We ran derived from HSE06, and from the study of doping limits (r²SCAN, against HSE06's band edges) on SrAlSiN3 (P21) and found that its energy difference between the n-type and p-type doping limits is 2.30 eV.